DFT results

With r²SCAN, we obtain for Hg24Pb17Se11 in P4/mmm a unit cell volume (52 atoms) of 1446 Å³.
With GGA-PBE, we obtain for WS3 in Pm-3m a unit cell volume (Z = 1) of 102.7 Å³ and a volume per atom of 25.68 Å³.
With r²SCAN+rVV10, we obtain for orthorhombic SiAs2 a cell volume of 556.8 Å³ and a number of formula units Z of 8.
With GGA-PBEsol, we obtain for Fe2Al2Si in I4/mmm a cell volume V (10 atoms) of 115.1 Å³.
With r²SCAN, we obtain for Ca3AgGa2 in Cmmm a cell volume V of 294.4 Å³, a number of formula units Z of 2 and a volume per atom of 24.53 Å³.
Calculations on CCl4 in I-42m with rVV10 yield a unit-cell volume (Z = 2) of 240.4 Å³.
Calculations on Pb2(BO3)(NO3) in P3 with r²SCAN+rVV10 yield a unit-cell volume of 150.1 Å³ and a number of formula units Z of 1.
With r²SCAN+D3(BJ)-ATM, we obtain for cubic LaAlO3 in Pm-3m a unit cell volume (5 atoms) of 53.96 Å³.
Calculations on rock-salt AlSb with GGA-PBEsol yield a cell volume V (8 atoms) of 184.3 Å³.
With GGA-PBEsol, we obtain for ZnInPS in Cm a unit cell volume of 180.4 Å³, a number of formula units Z of 2 and a volume per atom of 22.55 Å³.
With r²SCAN+D3, we obtain for InBr3 in C2/m a volume of the conventional unit cell of 501.4 Å³ and a number of atoms in the cell of 16.
With r²SCAN+D3(BJ), we obtain for AlCl2Br in C2/m a unit-cell volume (16 atoms) of 477.0 Å³ and a volume per atom of 29.81 Å³.
With r²SCAN+SOC, we obtain for KAuSe in Cmcm a unit cell volume (Z = 4) of 359.9 Å³.
With SevenNet-l3i5 (machine-learned potential), we obtain for ScIn2AlO6 in R3 a unit cell volume (hexagonal axes, Z = 3) of 350.3 Å³.
Calculations on ZrTiB in Cm with HSE yield a conventional cell volume of 179.6 Å³ and a number of atoms in the cell of 12.
Calculations on Magnéli phase V6O11 with r²SCAN+U yield a cell volume V of 344.1 Å³, a number of formula units Z of 2 and a volume per atom of 10.12 Å³.